Calculated properties

At the r2SCAN+rVV10 with HSE06 band edges level, lithium incorporated on the mercury sublattice (LiHg) in cubic ordered Mg$_{0.75}$Hg$_{0.25}$Se (space group P$\bar{4}$3m, No. 215) (remark: further charges may be stable) shows a unpaired electrons (charge 0) of 1 and a unpaired electrons (charge -1) of 0.00.
At the r2SCAN with HSE06 band edges level, a native niobium interstitial ($\mathrm{Nb_{i}}$) in fergusonite LuNbO$_4$ (space group C2/c, No. 15) shows a unpaired electrons (charge -1) of 0.00.
At the r2SCAN with HSE06 band edges level, hydrogen in an interstitial position ($\mathrm{H_{i}}$) in wolframite InNbO$_4$ (remark: further charges may be stable) shows a unpaired electrons (charge +1) of 0.00 and a unpaired electrons (charge 0) of 1.
According to r2SCAN+rVV10 with HSE06 band edges, Al on Zn's site in ZnMoTeO6 (space group P21212) (remark: further charges may be stable) has a unpaired electrons (charge +1) of 0.00 and a unpaired electrons (charge 0) of 1.